1. pyrite-type GeN$_2$: r²SCAN+D3(BJ) lowest optical phonon at the zone centre (negative if imaginary) 228.9 cm⁻¹, mean electronic relative permittivity 6.618, long-wavelength refractive index (mean over directions) 2.573, birefringence (extraordinary less ordinary index) 0.000
2. tetragonal K$_4$Sn$_4$As$_2$BiSb (space group I4mm, #107): OFR2 (remark: doubtful: it includes the strain energy of another functional's geometry) energy of formation -0.22 eV per atom
3. monoclinic Sr$_2$GeSe$_4$ (space group P2$_1$, #4): r²SCAN+rVV10 and r²SCAN largest longitudinal e 0.77 C/m², largest longitudinal d 18.0 pC/N, largest shear d 17.3 pC/N, size of hydrostatic d 10.3 pC/N, largest longitudinal g 141 mV m/N, largest thickness coupling k2 9.3 %
4. monoclinic Y$_3$Sc$_3$C$_2$ (space group C2/m, #12), C2/m atomic arrangement with 61% mixed pairs: GGA-PBEsol transverse speed of sound in a polycrystal 3.113 km/s, elastic Debye temperature 368.8 K